DFT results

Formula  Space group  Theory  Remark  Result
Zn2In2O5  No. 160  r2SCAN  signs depend on the cell's orientation  ions' part of the Pockels coefficient (r33) 1.22 pm/V; ions' part of the Pockels coefficient (r22) -0.25 pm/V; ions' part of the Pockels coefficient (r13) 0.48 pm/V; ions' part of the Pockels coefficient (r51) -0.02 pm/V
cesium iodate  No. 160  r2SCAN  signs depend on the cell's orientation  ions' part of the Pockels coefficient (r33) -1.92 pm/V; ions' part of the Pockels coefficient (r51) -0.75 pm/V; ions' part of the Pockels coefficient (r13) -0.56 pm/V; ions' part of the Pockels coefficient (r22) 0.57 pm/V
BaSrCa2Sb2O  No. 107  r²SCAN and r²SCAN+rVV10  signs depend on the cell's orientation  ions' part of the Pockels coefficient (r13) -2.08 pm/V; ions' part of the Pockels coefficient (r51) -0.62 pm/V; ions' part of the Pockels coefficient (r33) 1.67 pm/V
Ge2Se3S  No. 8  r²SCAN and r²SCAN+rVV10  signs depend on the cell's orientation  ions' part of the Pockels coefficient (r33) -0.36 pm/V; ions' part of the Pockels coefficient (r11) 0.06 pm/V; ions' part of the Pockels coefficient (r42) -0.11 pm/V; ions' part of the Pockels coefficient (r31) -0.36 pm/V; ions' part of the Pockels coefficient (r23) -0.04 pm/V; ions' part of the Pockels coefficient (r51) -0.11 pm/V
MgCdTeSe  R3m  r²SCAN and r²SCAN+rVV10  signs depend on the cell's orientation  ions' part of the Pockels coefficient (r33) -0.41 pm/V; ions' part of the Pockels coefficient (r22) -0.37 pm/V; ions' part of the Pockels coefficient (r13) -0.43 pm/V; ions' part of the Pockels coefficient (r51) -0.25 pm/V
SiO2  Cc  r2SCAN  signs depend on the cell's orientation  ions' part of the Pockels coefficient (r11) -0.27 pm/V; ions' part of the Pockels coefficient (r21) 0.08 pm/V; ions' part of the Pockels coefficient (r31) 0.07 pm/V; ions' part of the Pockels coefficient (r53) 0.06 pm/V; ions' part of the Pockels coefficient (r62) -0.01 pm/V; ions' part of the Pockels coefficient (r23) 0.06 pm/V
Bi4V2O11  No. 8  r2SCAN  signs depend on the cell's orientation  ions' part of the Pockels coefficient (r11) -8.59 pm/V; ions' part of the Pockels coefficient (r62) -6.37 pm/V; ions' part of the Pockels coefficient (r33) 5.77 pm/V; ions' part of the Pockels coefficient (r21) -5.28 pm/V; ions' part of the Pockels coefficient (r42) 4.68 pm/V; ions' part of the Pockels coefficient (r31) -2.42 pm/V
MgCdZn2Te4  No. 121  r²SCAN and r²SCAN+rVV10  signs depend on the cell's orientation  ions' part of the Pockels coefficient (r63) -0.43 pm/V; ions' part of the Pockels coefficient (r41) -0.23 pm/V
BeSnAsP  No. 9  r2SCAN  signs depend on the cell's orientation  ions' part of the Pockels coefficient (r23) 0.10 pm/V; ions' part of the Pockels coefficient (r13) -0.02 pm/V; ions' part of the Pockels coefficient (r42) -0.50 pm/V; ions' part of the Pockels coefficient (r51) 0.52 pm/V; ions' part of the Pockels coefficient (r53) 0.22 pm/V; ions' part of the Pockels coefficient (r11) 0.35 pm/V
trirutile LiNbWO6  -  r2SCAN  signs depend on the cell's orientation  ions' part of the Pockels coefficient (r41) -56.1 pm/V; ions' part of the Pockels coefficient (r63) -0.44 pm/V
Y3GaS6  No. 36  r2SCAN  signs depend on the cell's orientation  ions' part of the Pockels coefficient (r33) 1.39 pm/V; ions' part of the Pockels coefficient (r23) -0.86 pm/V; ions' part of the Pockels coefficient (r42) -0.47 pm/V; ions' part of the Pockels coefficient (r13) -0.33 pm/V; ions' part of the Pockels coefficient (r51) -0.22 pm/V
ZnInGaO4  R3m  r2SCAN  signs depend on the cell's orientation  ions' part of the Pockels coefficient (r33) -0.49 pm/V; ions' part of the Pockels coefficient (r51) -0.08 pm/V; ions' part of the Pockels coefficient (r13) -0.57 pm/V; ions' part of the Pockels coefficient (r22) -0.07 pm/V